DFT results

PBE+U run on Ag3Mn2Na11O9 (P3) (remark: another spin order may be lower) finished: net magnetic moment = 10.0 μB per formula unit
r²SCAN run on CaPdSn2 (Cmcm) finished: total spin moment = 0.00 μB/formula unit
r2SCAN+rVV10 run on Al2As4W (P1) (remark: the magnetic order is undecided) finished: magnetic moment per formula unit = 0.03 μB
HSE06 run on CoGaNi2 (P4/mmm) finished: total magnetic moment = 2.47 μB per formula unit
r²SCAN run on O2Sc2Sr (P4/nmm) (remark: the magnetic order is undecided) finished: total magnetic moment = 0.1 μB/formula unit
r²SCAN run on CFLaN2 (P63/mmc) finished: magnetic moment = 0.00 μB per formula unit
r2SCAN+rVV10 run on Mo3N4P (P63/mcm) finished: net magnetic moment = 0.00 μB/formula unit
r²SCAN run on NaPd3Sn2 (P6mm) finished: magnetic moment = 0.00 μB/formula unit
vdW-DF2 run on CrPdPtRh (P4mm) finished: total magnetic moment = 0.00 μB per formula unit
r2SCAN+rVV10 run on Sc2HfS5 (C2/m) finished: magnetic moment per formula unit = 0.00 μB
r2SCAN+U run on Ba2BiNiO6 (Fm-3m) finished: total magnetic moment per formula unit = 1.0 μB
r²SCAN run on TlBa2BiTe4 (C2/m) finished: total magnetic moment per formula unit = 0.00 μB
HSE06 run on Br6Li2Ru (R-3) (remark: another spin order may be lower) finished: net moment = 2.00 μB per formula unit
PBE run on F6InK3 (P21/c) finished: total spin moment = 0.00 μB per formula unit
r²SCAN run on Cd2InLiS4 (P2/m) finished: total spin moment per formula unit = 0.00 μB
r²SCAN run on Fe4Ge2Rh2Si4Y3 (I4/mmm) (remark: the magnetic order is undecided) finished: total magnetic moment = 10.46 μB/formula unit